Computed values

Crystal; Space group; Method; Remark; Result
thallium thorium tin sulfide (Tl2ThSnS4); P2/m; r2SCAN+SOC; -; "volume of the unit cell 224.8 Å³; number of atoms in the cell 8"
Th3AsN3; P42/mnm; r2SCANh; -; volume of the unit cell (Z = 4) 580.2 Å³
B2 TiOs; Pm-3m; r²SCAN; -; "volume of the unit cell 29.23 Å³; number of atoms in the cell 2"
indium aluminum antimonide (In7AlSb8); Amm2; r²SCAN; -; "volume of the unit cell 1101 Å³; number of formula units Z 2; volume per atom 34.39 Å³"
Cs3Rb4NaBr8; R-3m; r2SCAN+rVV10; -; "volume of the unit cell (hexagonal axes) 1979 Å³; number of atoms in the cell 48; volume per atom 41.22 Å³"
platinum copper silver antimonide (PtCuAgSb); F-43m; HISS+SOC; -; "volume of the unit cell 268.5 Å³; number of formula units Z 4; volume per atom 16.78 Å³"
HfNi2Ga; Fm-3m; DFT-LDA; -; "volume of the unit cell (16 atoms) 206.7 Å³; volume per atom 12.92 Å³"
MnFe2Co intermetallic; I4/mmm; HSE; doubtful: it relaxed to a cell whose proportions differ from the given one's by over 8%; "volume of the unit cell 106.4 Å³; number of formula units Z 2; volume per atom 13.30 Å³"
Sn2Ge6TeSSe6; Cm; DFT-LDA; -; "volume of the unit cell 738.6 Å³; number of formula units Z 2"
Ba3Mg2Zn intermetallic; P4/mmm; r²SCAN; -; "volume of the unit cell 234.4 Å³; number of atoms in the cell 6; volume per atom 39.06 Å³"
Ag8Co intermetallic; I4/mmm; GGA-PBEsol; not the ground state; volume of the unit cell (Z = 2) 289.3 Å³
C2H10O3S; P21/c; r2SCAN+rVV10; -; "volume of the unit cell 563.2 Å³; number of formula units Z 4"
lanthanum phosphide (La2P); I4/mmm; r²SCAN; -; volume of the unit cell (Z = 4) 328.9 Å³
cobalt nickel boride (CoNi2B2); Pnnm; r²SCAN; -; volume of the unit cell (Z = 4) 166.0 Å³
AgPNCl; R3m; rev-vdW-DF2; -; "volume of the unit cell (hexagonal axes) 183.0 Å³; number of formula units Z 3"
ScGeSe3; R-3; r2SCAN+rVV10; -; volume of the unit cell (hexagonal axes, 30 atoms) 745.2 Å³
Mg2Rh2Al intermetallic; P4/mbm; SevenNet-l3i5 (machine-learned potential); -; "volume of the unit cell (10 atoms) 168.2 Å³; volume per atom 16.82 Å³"
rock-salt GeSe; Fm-3m; SevenNet-0 (machine-learned potential); -; volume of the unit cell (8 atoms) 185.3 Å³
β-moly disilicide; P6222; GGA-PBEsol; -; "volume of the unit cell 119.0 Å³; number of formula units Z 3; volume per atom 13.22 Å³"
ScTiRu2; Fm-3m; GGA-PBEsol; -; "volume of the unit cell (16 atoms) 238.6 Å³; volume per atom 14.91 Å³"
MnFe3Co2; Cmmm; GGA-PBEsol; -; "volume of the unit cell 131.8 Å³; number of formula units Z 2"
K2CuIO6; Fm-3m; r²SCAN; -; "volume of the unit cell (Z = 4) 490.4 Å³; volume per atom 12.26 Å³"
SrMg2PtGa intermetallic; I4mm; SOGGA11; -; volume of the unit cell (Z = 2) 245.6 Å³
tantalum molybdenum nitride (Ta3Mo8N18); Amm2; r²SCAN; -; "volume of the unit cell 621.2 Å³; number of atoms in the cell 58"